## Y₃Ge₂ (P4/mbm)
optB86b-vdW results
net magnetic moment μ: 0.00 Bohr magnetons per atom

## AlGaO₃ (R3̄)
DFT-HSE06 results
net magnetic moment μ: 0.00 Bohr magnetons per atom

## MoSr₃Te₅ (P6₃/mcm)
DFT-r2SCAN results
net magnetic moment μ: 0.00 Bohr magnetons per atom

## La2Co4Cu5Ag (Cmmm)
DFT-r2SCAN results
remark: the magnetic order is undecided
net magnetic moment μ: 0.47 Bohr magnetons per atom

## MoSc₅N₆ (C2/m)
DFT-r2SCAN results
net magnetic moment μ: 0.00 Bohr magnetons per atom

## Ni₂Fe₂Cr (P1̄)
DFT-r2SCAN results
net magnetic moment μ: 0.72 Bohr magnetons per atom

## Bi4Te3S3 (R3m)
rev-vdW-DF2 results
net magnetic moment μ: 0.00 Bohr magnetons per atom

## Hg₃NaFr₄F₁₂ (Im3̄m)
DFT-r2SCAN results
net magnetic moment μ: 0.05 Bohr magnetons per atom

## Al₂Ba₃Sb₄ (C2/m)
DFT-HSE06 results
net magnetic moment μ: 0.00 Bohr magnetons per atom

## NpSr₂KBr₈ (P2/m)
r2SCAN+rVV10 results
net magnetic moment μ: 0.33 Bohr magnetons per atom

## Pt₅RbGe₂ (P4/mmm)
DFT-r2SCAN results
remark: the magnetic order is undecided
net magnetic moment μ: 0.07 Bohr magnetons per atom

## MnHfSe3 (Ama2)
r2SCAN+rVV10 results
net magnetic moment μ: 0.00 Bohr magnetons per atom

## AlMnPt₂ (P4/mmm)
DFT-r2SCAN results
net magnetic moment μ: 0.00 Bohr magnetons per atom

## SnFe₉ (R3̄m)
DFT-r2SCAN results
net magnetic moment μ: 2.44 Bohr magnetons per atom

## MoPt6Ag (P4/mmm)
DFT-r2SCAN results
net magnetic moment μ: 0.00 Bohr magnetons per atom

## AuPtNi₂ (P4/nmm)
DFT-r2SCAN results
net magnetic moment μ: 0.47 Bohr magnetons per atom

## AlMn₅ (Cmmm), (1 0 0) surface plane, 3.9 Å slab
HSEsol results
net magnetic moment μ: 3.16 Bohr magnetons per atom

## GaNi₅ (C2/m)
DFT-r2SCAN results
net magnetic moment μ: 0.38 Bohr magnetons per atom

## MgFeSe₂O₈ (I4̄m2)
r2SCAN+U results
net magnetic moment μ: 0.00 Bohr magnetons per atom

## Mo3O4 (I41/amd)
r2SCAN+U results
remark: the magnetic order is undecided
net magnetic moment μ: 0.00 Bohr magnetons per atom

## Fe₃MnZr₂ (R3̄m)
DFT-r2SCAN results
net magnetic moment μ: 1.18 Bohr magnetons per atom

## antifluorite potassium telluride
r2SCAN+rVV10 results
net magnetic moment μ: 0.00 Bohr magnetons per atom

## PdFe₄Zr (F4̄3m)
HISS results
net magnetic moment μ: 1.70 Bohr magnetons per atom

## Na₂TeI₆ (P3̄1m)
r2SCAN+rVV10 results
net magnetic moment μ: 0.00 Bohr magnetons per atom